Computed values

r2SCAN+rVV10 gives Y2S3 (R-3c) an energy above the convex hull of 31 meV atom⁻¹, a cohesive energy of the solid of 5.98 eV/atom and a theoretical density of 3.62 g/cm3. As measured, Y2S3 (P21/m) has a cohesive energy of 5.91 eV per atom (heats of formation). As measured, Y2S3 (monoclinic, P21/m) has a density of 3.87 g/cm³ (theoretical density).